Calculated properties

Mg4PdHg2 (space group R-3m) by DFT-PBEsol → cell volume V (hexagonal axes, Z = 3) 420.9 Å³
La3InB (space group Pm-3m) by DFT-PBE → cell volume V 151.9 Å³, number of formula units Z 1